{"compound": "CoGa3", "space_group": "P4_2/mnm, no. 136", "method": "LAK", "Co spin magnetic moment m_s [μB]": 1.09}
{"compound": "Na7Co2O6", "space_group": "C2/c, no. 15", "method": "PBE", "Co spin magnetic moment m_s [μB]": 2.35}